DFT results

Calculations on Y3ScBi4O12 (Pm) with MACE-MPA-0 (machine-learned potential) yield a volume of the conventional unit cell of 309.9 Å³ and a number of atoms in the cell of 20. With LDA, we obtain for trigonal HfTaSe₃Te (P3m1) a volume of the conventional unit cell (Z = 1) of 136.6 Å³ and a volume per atom of 22.77 Å³. Calculations on tetragonal SrLaN (P4/nmm) with r2SCAN yield a volume of the conventional unit cell (6 atoms) of 184.0 Å³. Calculations on trigonal In₆N₂As₃Sb (P3m1) with LDA yield a volume of the conventional unit cell (Z = 1) of 285.8 Å³. With r2SCAN, we obtain for cubic U₄Ir₇Ge₆ (Im-3m) a volume of the conventional unit cell of 598.1 Å³ and a number of formula units Z of 2. With r2SCAN, we obtain for FeNi3 (I4/mmm) a volume of the conventional unit cell (8 atoms) of 86.72 Å³. Calculations on sphalerite (zinc sulfide) with Stillinger-Weber (force field) yield a volume of the conventional unit cell (8 atoms) of 158.0 Å³ and a volume per atom of 19.75 Å³. With PBEsol, we obtain for cubic CaIn₃ (Pm-3m) a volume of the conventional unit cell (4 atoms) of 99.57 Å³. With PBEsol, we obtain for tetragonal CuHg₂GaSe₄ (I-42m) a volume of the conventional unit cell of 402.6 Å³, a number of atoms in the cell of 16 and a volume per atom of 25.16 Å³. Calculations on rhombohedral RaBaO₂ (R-3m) with r2SCAN yield a volume of the conventional unit cell (hexagonal axes) of 268.7 Å³ and a number of formula units Z of 3. Calculations on orthorhombic ReMn₂GeC (Cmcm) with r2SCAN yield a volume of the conventional unit cell of 257.4 Å³ and a number of formula units Z of 4. Calculations on monoclinic Ca₃Ga₄Al₂ (C2/m) with r2SCAN yield a volume of the conventional unit cell of 397.7 Å³ and a number of atoms in the cell of 18.